{"formula": "Ir2InB", "sg": "Imm2", "xc": "r2SCAN", "elastic constant (C11) [GPa]": 428, "elastic constant (C12) [GPa]": 104, "elastic constant (C13) [GPa]": 162, "elastic constant (C22) [GPa]": 419, "elastic constant (C23) [GPa]": 121, "elastic constant (C33) [GPa]": 401}
{"formula": "stibnite antimony trisulfide", "xc": "r2SCAN+rVV10", "elastic constant (C44) [GPa]": 31.8, "elastic constant (C55) [GPa]": 13.5, "elastic constant (C66) [GPa]": 9.0}
{"formula": "Ni7Si", "sg": "Fm-3m", "xc": "r2SCAN", "elastic constant (C11) [GPa]": 315, "elastic constant (C12) [GPa]": 179, "elastic constant (C44) [GPa]": 140}
{"formula": "Cs2Mg(SO4)2·6H2O", "sg": "P21/c", "xc": "r2SCAN", "elastic constant (C11) [GPa]": 40.2, "elastic constant (C12) [GPa]": 18.7, "elastic constant (C13) [GPa]": 23.0, "elastic constant (C22) [GPa]": 44.2, "elastic constant (C23) [GPa]": 14.9, "elastic constant (C33) [GPa]": 41.9}
{"formula": "MgFePt6", "sg": "P4/mmm", "xc": "r2SCAN", "elastic constant (C11) [GPa]": 308, "elastic constant (C12) [GPa]": 181, "elastic constant (C13) [GPa]": 184, "elastic constant (C33) [GPa]": 314, "elastic constant (C44) [GPa]": 115, "elastic constant (C66) [GPa]": 112}
{"formula": "Mg30MnTiO32", "sg": "P4/mmm", "xc": "r2SCAN+U", "elastic constant (C11) [GPa]": 278, "elastic constant (C12) [GPa]": 103, "elastic constant (C13) [GPa]": 111, "elastic constant (C33) [GPa]": 288, "elastic constant (C44) [GPa]": 147, "elastic constant (C66) [GPa]": 150}
{"formula": "CaLa2HfAs4", "sg": "P2/m", "xc": "r2SCAN+rVV10", "elastic constant (C46) [GPa]": 19.3}
{"formula": "CeTi2O6", "sg": "C2/c", "xc": "r2SCAN", "elastic constant (C11) [GPa]": 210, "elastic constant (C12) [GPa]": 73.6, "elastic constant (C13) [GPa]": 134, "elastic constant (C22) [GPa]": 225, "elastic constant (C23) [GPa]": 145, "elastic constant (C33) [GPa]": 282}
{"formula": "La5Bi4Se", "sg": "Immm", "xc": "r2SCAN+rVV10", "elastic constant (C11) [GPa]": 98.0, "elastic constant (C12) [GPa]": 15.0, "elastic constant (C13) [GPa]": 56.9, "elastic constant (C22) [GPa]": 139, "elastic constant (C23) [GPa]": 14.7, "elastic constant (C33) [GPa]": 97.6}
{"formula": "GaVO2", "sg": "C2/m", "xc": "r2SCAN+U", "elastic constant (C44) [GPa]": 74.3, "elastic constant (C55) [GPa]": 67.3, "elastic constant (C66) [GPa]": 64.8, "elastic constant (C15) [GPa]": 5.0, "elastic constant (C25) [GPa]": -12.3, "elastic constant (C35) [GPa]": 3.1}
{"formula": "MgZn2F6", "sg": "P-31m", "xc": "r2SCAN", "elastic constant (C11) [GPa]": 171, "elastic constant (C12) [GPa]": 86.0, "elastic constant (C13) [GPa]": 81.1, "elastic constant (C33) [GPa]": 125, "elastic constant (C44) [GPa]": 59.4, "elastic constant (C15) [GPa]": -0.5}
{"formula": "BaCaVO(PO4)2", "sg": "P21/c", "xc": "r2SCAN+U", "elastic constant (C44) [GPa]": 54.2, "elastic constant (C55) [GPa]": 43.7, "elastic constant (C66) [GPa]": 37.8, "elastic constant (C15) [GPa]": 10.3, "elastic constant (C25) [GPa]": 8.4, "elastic constant (C35) [GPa]": 16.0}
{"formula": "C3H16N6O2S3", "sg": "C2/c", "xc": "r2SCAN+rVV10", "elastic constant (C46) [GPa]": -0.3}
{"formula": "Pt3Al", "sg": "I4/mcm", "xc": "r2SCAN", "elastic constant (C11) [GPa]": 369, "elastic constant (C12) [GPa]": 148, "elastic constant (C13) [GPa]": 201, "elastic constant (C33) [GPa]": 325, "elastic constant (C44) [GPa]": 96.9, "elastic constant (C66) [GPa]": 39.1}
{"formula": "Ag3Sc3HfS8", "sg": "C2/m", "xc": "r2SCAN", "elastic constant (C46) [GPa]": 0.4}
{"formula": "Nd4PdO7", "sg": "P-1", "xc": "r2SCAN", "elastic constant (C44) [GPa]": 60.4, "elastic constant (C55) [GPa]": 77.0, "elastic constant (C66) [GPa]": 58.6, "elastic constant (C14) [GPa]": -1.8, "elastic constant (C15) [GPa]": 15.3, "elastic constant (C16) [GPa]": 5.4}
{"formula": "BiHg4S2Cl5", "sg": "P2_1", "xc": "r2SCAN+rVV10", "elastic constant (C44) [GPa]": 8.1, "elastic constant (C55) [GPa]": 9.3, "elastic constant (C66) [GPa]": 9.4, "elastic constant (C15) [GPa]": 3.1, "elastic constant (C25) [GPa]": 0.2, "elastic constant (C35) [GPa]": 2.1}
{"formula": "Ta3W2Mo3", "sg": "Pmmm", "xc": "r2SCAN", "elastic constant (C44) [GPa]": 84.5, "elastic constant (C55) [GPa]": 90.4, "elastic constant (C66) [GPa]": 135}
{"formula": "V2Pd3Pt4", "sg": "C2/m", "xc": "r2SCAN", "elastic constant (C44) [GPa]": 137, "elastic constant (C55) [GPa]": 90.2, "elastic constant (C66) [GPa]": 126, "elastic constant (C15) [GPa]": 34.6, "elastic constant (C25) [GPa]": 7.2, "elastic constant (C35) [GPa]": -31.5}
{"formula": "Mg2AlSbO6", "sg": "R3", "xc": "r2SCAN", "elastic constant (C11) [GPa]": 360, "elastic constant (C12) [GPa]": 127, "elastic constant (C13) [GPa]": 109, "elastic constant (C33) [GPa]": 338, "elastic constant (C44) [GPa]": 113, "elastic constant (C14) [GPa]": 10.8}
{"formula": "Ba2SnS3F2", "sg": "Pnma", "xc": "r2SCAN", "elastic constant (C44) [GPa]": 24.4, "elastic constant (C55) [GPa]": 21.5, "elastic constant (C66) [GPa]": 28.7}
{"formula": "Cs2Y2PuS6", "sg": "C2/m", "xc": "r2SCAN+rVV10", "elastic constant (C46) [GPa]": 6.1}
{"formula": "Pt2IrSe6", "sg": "C2/m", "xc": "r2SCAN+rVV10", "elastic constant (C44) [GPa]": 22.3, "elastic constant (C55) [GPa]": 41.2, "elastic constant (C66) [GPa]": 19.4, "elastic constant (C15) [GPa]": 20.8, "elastic constant (C25) [GPa]": 19.9, "elastic constant (C35) [GPa]": 20.6}
{"formula": "Cu2NiF6", "sg": "C2/m", "xc": "r2SCAN+U", "elastic constant (C11) [GPa]": 119, "elastic constant (C12) [GPa]": 71.1, "elastic constant (C13) [GPa]": 70.2, "elastic constant (C22) [GPa]": 212, "elastic constant (C23) [GPa]": 85.8, "elastic constant (C33) [GPa]": 113}